DFT results

Within PBEsol, the (001) face of YMoN3 (C2/c) (5.8 Å thick film) is found to have an E_vac − E_CBM of 3.86 eV.
Within PBEsol, SrPtAl3 (I4mm) is found to have a resistivity–mean free path product in the basal plane of 11.91 10⁻¹⁶ Ω m², a product of resistivity and electron mean free path along the c direction of 15.58 10⁻¹⁶ Ω m², a VRH Poisson's ratio of 0.298, a speed of sound (longitudinal, polycrystalline) of 4.699 km/s, a transverse acoustic velocity vT in polycrystalline form of 2.519 km/s and a Debye temperature from elastic constants of 306.4 K.
ScTa2C2 (C2/c) was studied in r2SCAN, where its number of electrons in occupied 3d states per Sc atom equals 1.8, its centre of gravity of the occupied Sc 3d states with respect to the Fermi energy equals -2.64 eV, its number of electrons in occupied 5d states per Ta atom equals 3.8, its centre of gravity of the occupied Ta 5d states with respect to the Fermi energy equals -3.24 eV, its number of electrons in occupied 2p states per C atom equals 3.3 and its centre of gravity of the occupied C 2p states with respect to the Fermi energy equals -4.01 eV.
Within r2SCAN+rVV10, ZnAl2TeSe3 (P1) (temp. 600 K) is found to have a cubic force at classical thermal amplitudes (% of harmonic) of 25, a four-phonon share of heat-carrying phonon scattering in per cent of 14 and a percentage contribution of tunneling to thermal conductivity of 2.
Ti on Al's site next to Zn on Al's site in wurtzite AlN (P63mc) was studied in HSE06 (remark: shallow levels aren't counted), where its highest stable charge state equals 1 e and its lower limit of the stable charge-state range equals -1 e.
Within r2SCAN, BaIr2As2 (I4/mmm) is found to have a D(EF) with spin-orbit interaction of 0.55 per eV per atom.
Within LDA, B1 BeTe is found to have a DOS within ~0.2 eV of EF of 0.303 states/eV per atom, an average Fermi velocity of 7.058 10⁵ m/s and a total energy per atom referenced to the zinc-blende (B3) structure of 464.9 meV per atom.
H_i in CdInSbTe (R3m) (at the chemical potential limit most favorable to the defect) was studied in r2SCAN+rVV10 with HSE06 band edges, where its formation energy with the Fermi level at midgap equals 1.46 eV.
LiLuS2 (I4_1/amd) was studied in PBEsol, where its V/N equals 18.8 Å³/atom.
The (110) surface of MoRu2Al (P4/mmm) (6.3 Å film) was studied in PBEsol, where its electron work function equals 4.84 eV.
MoZnAl2 (I4/mmm) was studied in r2SCAN, where its bare plasma frequency ωpl equals 2.05 eV, its root-mean-square Fermi velocity equals 5.82 ×10⁵ m/s, its interconnect figure of merit ρλ equals 68.6 ×10⁻¹⁶ Ω m², its ħω_p,min equals 2.02 eV, its ħω_p (max) equals 2.07 eV and its ρλ along the most favorable axis equals 66.0 ×10⁻¹⁶ Ω m².
CuCoF7 (Imma) was studied in r2SCAN+U (remark: without LO-TO splitting), where its highest-frequency Γ mode without LO–TO splitting equals 802 1/cm.
Within r2SCAN+rVV10 shifted to the HSE06 gap, C4H12Cu2F4N2O4 (C2/c) is found to have a refractive index at 589 nm at 33° to the c axis of 1.55, a refractive index at 589 nm in a direction 38° from the a axis of 1.58 and a refractive index nb at 589 nm of 1.59.
YPd (Pnma) was studied in r2SCAN, where its reflectance (λ = 450 nm) equals 44 %, its reflectance (λ = 550 nm) equals 49 %, its reflectance (λ = 633 nm) equals 53 % and its reflectance (λ = 650 nm) equals 54 %.
Within HSE06+D3(BJ), Te_Se (next to 3 Bi) in Ba2Bi2Se5 (P-3m1) (on 1 of 20 sublattice sites) is found to have a computed largest eigenvalue gap in the neighborhood of the Fermi level of 0.953 eV and a computed occupied-unoccupied gap of 0.953 eV.
Within r2SCAN, Cu2NiTe4 (Imma) is found to have a bare plasma frequency ωpl of 4.17 eV, a root-mean-square Fermi velocity of 4.94 ×10⁵ m/s, an interconnect figure of merit ρλ of 15.0 ×10⁻¹⁶ Ω m², a ħω_p,min of 4.00 eV, a ħω_p (max) of 4.36 eV and a ρλ along the most favorable axis of 13.8 ×10⁻¹⁶ Ω m².